First-principles data

crystal & space group & method & offset of the lowest direct gap above the band gap calculated with DD-RSH-CAM [eV] \\
\hline
Zn2GeSe4 & I-42m & DD-RSH-CAM with spin-orbit coupling & 0.01 \\
AgNbO3 & R3c & DD-RSH-CAM with spin-orbit coupling & 0.00 \\
CdZn3Se4 & I-42m & DD-RSH-CAM with spin-orbit coupling & 0.00 \\
Ag2CdGeS4 & Pmn21 & DD-RSH-CAM with spin-orbit coupling & 0.00 \\